Formula, Space group, System, Theory, Remark, Result
SnCa2SiO4I2, P-1, -, r²SCAN+rVV10, -, formation energy -2.5 eV per atom
Y2TeSe2, Immm, N on Se's site, r²SCAN+rVV10 with HSE06 band edges, further charges may be stable, zero phonon line (electron capture at charge 0) 1.78 eV; relaxation energy (electron capture at charge 0) 0.39 eV; mean phonon energy (electron capture at charge 0) 20 meV; lower bound on the Huang Rhys factor (electron capture at charge 0) 19.6; classical barrier to nonradiative capture (electron capture at charge 0) 1.26 eV; emission peak if radiative (electron capture at charge 0) 1.40 eV
calcium manganese vanadium oxide (Ca2Mn2VO8), C2, -, r²SCAN, -, electron effective mass 3.59 electron masses
RbGaTe2, I4/mcm, -, r²SCAN+rVV10, -, mean Bader basin volume (Rb) 26.6 Å³; mean Bader basin volume (Ga) 17.7 Å³; mean Bader basin volume (Te) 45.0 Å³
Co-Pd compound Co13Pd2, P-1, -, r²SCAN, -, energy of the cheapest swap of two unlike atoms -0.10 eV
Ta-Fe-Co-Pt compound TaFeCoPt, Pmmm, -, r²SCAN, -, states at Fermi level with spin-orbit coupling 0.30 per eV per atom; cohesive energy with spin-orbit coupling 5.78 eV/atom
β-Ga2O3, C2/m, S on O's site next to interstitial Li, HSE06, -, transition level above valence band (+3/+1) 1.31 eV; transition level below conduction band (+3/+1) 2.88 eV
Au-Ni-Bi compound Au6NiBi, P4/mmm, -, PET-OMat-S (machine-learned potential), without LO-TO splitting, highest zone-center phonon 146 cm⁻¹
wurtz-stannite CdCu2SiS4, -, "Mn on the Si site, 1 in 4", r²SCAN+rVV10, -, net spin moment of the cell 3 μB; largest spin moment on one atom 3.635 μB
scandium tantalum carbide (ScTa4C5), R-3m, -, r²SCAN, -, field gradient Vzz (Sc) 0.36 ×10²¹ V/m²; field gradient's asymmetry (Sc) 0.00; quadrupole coupling size (Sc) 1.92 MHz; highest NQR line (Sc) 0.411 MHz
Cr-Ni compound CrNi3, I4/mmm, -, r²SCAN, -, largest atomic moment 2.40 μB; magnetisation 0.10 T; size of the spin polarisation at Fermi level 24 %; lead of parallel spins over the best other order -72 meV per magnetic atom
Sc-V-Ru compound ScVRu2, P4/mmm, -, r²SCAN, -, mean interband ε2 from 800 to 2500 nm 27
indium aluminum selenide (InAlSe3), P61, -, r²SCAN+rVV10, -, electron mass (in the ab plane) 0.58 m_e; electron mass (along c) 0.76 m_e
Cs2CoBr2F2, C2/m, -, r²SCAN+U+rVV10, -, Curie Weiss temperature 6.9 K
InBa3Te2O9, P-3m1, -, r²SCAN, -, permittivity at 633 nm (ε1) 4.5; permittivity at 633 nm (ε2) 3.2
NbNiIr, P63/mmc, -, r²SCAN, -, states at the Fermi level 0.21 per eV per atom
bismuth niobium oxide (Bi5Nb3O15), Pnc2, -, r²SCAN+rVV10, -, nearest neighbours (Nb–O) 1.77 Å; nearest neighbours (Bi–O) 2.11 Å
CaLa2As3, P-3m1, -, r²SCAN+rVV10, -, states at the Fermi level 0.90 per eV per atom
stibnite Sb2S3, Pnma, "S vacancy, site 4c at 0.2 0.25 0.31, in the growth that favours it most", r²SCAN+rVV10 with HSE06 band edges, further charges may be stable, formation energy with Fermi level in mid gap 0.70 eV
Na2BeSi2O6, Fdd2, -, r²SCAN, -, hole mass (along b) 13 m_e; hole mass (along a) 15 m_e
copper scandium sulfide (CuSc5S8), F-43m, at 600 K, r²SCAN, -, frequency below which heat is carried (50%) 43 cm-1; frequency below which heat is carried (90%) 134 cm-1
Sn4SbSe7, Cm, -, r²SCAN+rVV10, -, shear modulus 16.7 GPa; Young's modulus 43.0 GPa; Poisson ratio 0.29; density 5.90 g/cm³; hydrostatic bulk modulus 31.6 GPa; universal anisotropy index 1.2
Ca-Mg-La-Pt compound CaMg3La2Pt4, C222, -, MACE-MPA-0 (machine-learned potential), -, volume 23 Å³ per atom
silver zinc lead selenide (Ag2ZnPbSe4), I-4, -, SevenNet-0 (machine-learned potential), -, formation energy -0.3 eV per atom